{"compound": "NiPd₂Mn₃", "space_group": "Imma", "method": "PBEsol", "remark": "another spin order may be lower", "total magnetic moment per formula unit [μB]": 13.08}
{"compound": "PaMnP₂N₆", "space_group": "C2/c", "method": "r²SCAN", "total magnetic moment per formula unit [μB]": 0.00}
{"compound": "IrRuLaB₂", "space_group": "F222", "method": "r²SCAN", "net magnetic moment [μB per formula unit]": 0.00}
{"compound": "SrMn6Ge6", "space_group": "Cmmm", "method": "r²SCAN", "magnetic moment per formula unit [μB]": 0.00}